Simulation summary

Within r2SCAN + spin-orbit coupling, RhMn4V5 (space group P4/mmm) is found to have an anisotropy constant K of -0.16 MJ/m³ and a magnetocrystalline anisotropy energy of -0.015 meV per magnetic atom. marokite (Mn2CaO4) was studied in r2SCAN + spin-orbit coupling, where its anisotropy constant K equals 0.62 MJ/m³ and its magnetocrystalline anisotropy energy equals 0.15 meV per magnetic atom. VSe2 (vanadium diselenide) (space group Fmm2) was studied in r2SCAN + spin-orbit coupling, where its anisotropy constant K equals 0.046 MJ/m³ and its magnetocrystalline anisotropy energy equals 0.018 meV per magnetic atom. ZnCo2MnC (space group P4/mmm) was studied in r2SCAN + spin-orbit coupling, where its anisotropy constant K equals -1.49 MJ/m³, its magnetocrystalline anisotropy energy equals -0.17 meV per magnetic atom and its spin-only magnetisation equals 1.22 T. CrGeS3 (space group R-3) was studied in r2SCAN + spin-orbit coupling, where its anisotropy constant K equals 0.016 MJ/m³ and its magnetocrystalline anisotropy energy equals 0.0094 meV per magnetic atom. Within r2SCAN + spin-orbit coupling, BaMnRuO6 (space group P312) is found to have an anisotropy constant K of 0.50 MJ/m³, a magnetocrystalline anisotropy energy of 0.20 meV per magnetic atom and a spin-only magnetisation of 0.09 T. Within r2SCAN + spin-orbit coupling, SrAgCrSe3 (space group P21/m) is found to have an anisotropy constant K of 0.054 MJ/m³, a magnetocrystalline anisotropy energy of 0.046 meV per magnetic atom and a spin-only magnetisation of 0.26 T. Within r2SCAN + spin-orbit coupling, Pd4Pt (space group I4/m) is found to have an anisotropy constant K of -6.16 MJ/m³, a magnetocrystalline anisotropy energy of -0.58 meV per magnetic atom and a spin-only magnetisation of 0.34 T.